formula & space group & theory & nearest-neighbour Ir–Zn distance [Å] & nearest-neighbour Ni–Zn distance [Å] \\
\hline
NiIrZn$_{2}$ intermetallic & Fm-3m, No. 225 & r2SCAN meta-GGA & 2.54 & 2.54 \\